Computed values

r2SCAN gives CsYZnTe3 [Cmcm] a magnetic moment of 0.00 μB/formula unit.
r2SCAN predicts that Eu2YO4Br [R-3m] (remark: the magnetic order is undecided) has a total spin moment of 12.0 μB per formula unit.